r²SCAN+D3(BJ) gives AlSeCl7 [P1, triclinic] a longest Se–neighbour distance in the first coordination sphere of 2.162 Å.